First-principles data

Crystal, Symmetry, Method, Energy above hull [meV/atom], Cohesive energy [eV/atom], States at Fermi level [per eV per atom], Unenhanced Sommerfeld coefficient [mJ/(mol K²)], Density [g/cm³], Formation energy with spin-orbit coupling [eV/atom]
La2Fe3IrGe4, P-4m2, r²SCAN, 64, 4.99, 0.39, 9.3, 8.33, -0.538